## LiBaSbICl5 (P1)
SCAN results
remark: doubtful
directional harmonic mean hole mass ⟨1/mh*⟩⁻¹: 1.709 m_0

## Mg2CoZnCu2 (C2/m)
HISS results
cell volume per atom: 14.3 Å3/atom

## GaN, substitutional Co impurity at the Ga site (CoGa)
HSE06 results
transition level ε(0/+) measured from the VBM: 0.10 eV
transition level ε(0/+) measured down from the CBM: 3.09 eV
transition level ε(-/0) measured from the VBM: 1.46 eV
transition level ε(-/0) measured down from the CBM: 1.74 eV

## emplectite CuBiS2, Cu vacancy defect (VCu)
HSE06 results
transition level ε(-/0) measured from the VBM: 0.06 eV
transition level ε(-/0) measured down from the CBM: 1.24 eV

## Ti2AuN (R-3m)
r²SCAN results
elastic modulus c11: 332 GPa
elastic modulus c12: 111 GPa
elastic modulus c13: 117 GPa
elastic modulus c33: 353 GPa
elastic modulus c44: 89.4 GPa
elastic modulus c14: 23.1 GPa

## K3ErSc2Te6 (C2/m)
r2SCAN+rVV10 results
m*_DOS (electrons): 1.8 m_0
effective DOS Nc (T = 300 K): 5.9e+19 per cm³
energy separation between the two lowest conduction bands: 0.12 eV
effective mass of holes: 0.46 m_0
hole DOS mass mdh: 0.93 m_0
effective density of states for holes at room temperature: 2.2e+19 per cm³

## LaCo2As3 (Pmmn)
r2SCAN+rVV10 results
cell volume per atom: 17.5 Å3/atom

## Ga3IrNi2 (P4/mmm)
r²SCAN results
DOS at EF: 0.35 per eV per atom

## Zn3Mg2SSe4 (Cm)
PBEsol results
average high-frequency dielectric constant: 6.017
polarization-averaged long-wavelength refractive index: 2.453

## ScBiO4 (Cmmm), substitutional F impurity at the O site (FO), at (x, y, z) = (0.31, 0, 0), Wyckoff 4g
r2SCAN with HSE06 band edges results
transition level ε(0/+) measured from the VBM: 1.74 eV
transition level ε(0/+) measured down from the CBM: 0.01 eV

## BiThSb (I4/mmm)
r2SCAN+rVV10 results
formation energy: -0.81 eV per atom

## PuAgRb2Cl6 (I4/m)
r2SCAN+rVV10 results
saturation magnetic polarisation Js: 0.20 T

## USr2K3Se6 (C2/m)
r2SCAN+rVV10 results
m*_DOS (electrons): 6.2 m_0
effective DOS Nc (T = 300 K): 3.9e+20 per cm³
energy separation to the next conduction band of the same spin: 0.01 eV
hole DOS mass mdh: 21 m_0
effective density of states for holes at room temperature: 2.5e+21 per cm³
ΔE to next VB (same spin): 0.19 eV

## MoRh2Al (I4/mmm)
optPBE-vdW results
Drude ħω_p (c-axis component): 3.852 eV
directionally averaged resistivity–mean free path product: 9.912 10⁻¹⁶ Ω m²
basal-plane ρλ: 8.897 10⁻¹⁶ Ω m²
(ρλ)_c: 12.84 10⁻¹⁶ Ω m²

## CaLaAlO4 (I4mm)
r²SCAN results
average phonon frequency of the Ca atoms: 206 cm^-1
average phonon frequency of the La atoms: 148 cm^-1
average phonon frequency of the Al atoms: 434 cm^-1
average phonon frequency of the O atoms: 405 cm^-1

## C3H7O2N (P-1)
r2SCAN+rVV10 results
B/G ratio: 2.31
longitudinal speed of sound: 3.68 km s⁻¹
shear sound velocity: 1.93 km s⁻¹
average speed of sound: 2.16 km s⁻¹
Debye temperature θD: 312 K
minimum lattice thermal conductivity: 0.99 W/m-K